{"formula": "HgZnSiS4", "sg": "I-4", "xc": "GGA-PBE", "unit-cell volume [Å³]": 327.4, "number of formula units Z": 2, "volume per atom [Å³]": 23.39}
{"formula": "NiCuH", "sg": "P4/mmm, tetragonal", "xc": "r²SCAN", "unit-cell volume (Z = 1) [Å³]": 24.06}
{"formula": "ZrCo5NiGe6", "sg": "Cmm2, orthorhombic", "xc": "GGA-PBEsol", "unit-cell volume (Z = 2) [Å³]": 334.6}
{"formula": "ZnS2", "sg": "Pa-3", "xc": "vdW-DF-cx", "unit-cell volume [Å³]": 206.9, "number of formula units Z": 4}
{"formula": "IBrCl2", "sg": "P-1", "xc": "rVV10", "unit-cell volume [Å³]": 251.0, "number of formula units Z": 2, "volume per atom [Å³]": 31.38}
{"formula": "HfNbC2", "sg": "C2/m, monoclinic", "xc": "r²SCAN", "unit-cell volume (16 atoms) [Å³]": 189.0}
{"formula": "FeRhIn6", "sg": "Pmn2_1, orthorhombic", "xc": "r²SCAN", "unit-cell volume [Å³]": 351.0, "number of formula units Z": 2, "volume per atom [Å³]": 21.94}
{"formula": "SrRuRhP2", "sg": "I-4m2, tetragonal", "xc": "GGA-PBEsol", "unit-cell volume [Å³]": 179.4, "number of formula units Z": 2}
{"formula": "Na3Mn2Sb3O12", "sg": "R3", "xc": "r2SCAN+U", "unit-cell volume (hexagonal axes) [Å³]": 735.6, "number of formula units Z": 3}
{"formula": "Cs2PdSe8", "sg": "I4_1/acd, tetragonal", "xc": "revPBE", "unit-cell volume [Å³]": 3595, "number of atoms in the cell": 88}
{"formula": "Cd3Hg3S2Se4", "sg": "P1, triclinic", "xc": "r²SCAN", "unit-cell volume (Z = 1) [Å³]": 335.6}
{"formula": "Sr2BiMgO6", "sg": "P2_1/c, monoclinic", "xc": "r²SCAN", "unit-cell volume [Å³]": 271.6, "number of formula units Z": 2}
{"formula": "rock salt barium monotelluride", "sg": "Fm-3m, cubic", "xc": "r2SCANh", "unit-cell volume (8 atoms) [Å³]": 352.0}
{"formula": "Ru2Ge3", "sg": "P-4c2", "xc": "GGA-PBEsol", "unit-cell volume [Å³]": 301.0, "number of formula units Z": 4}
{"formula": "cubic Li3Bi", "sg": "Fm-3m", "xc": "r²SCAN", "unit-cell volume [Å³]": 301.9, "number of formula units Z": 4}
{"formula": "LaAu", "sg": "Pnma, orthorhombic", "xc": "MS2", "unit-cell volume (Z = 4) [Å³]": 214.1}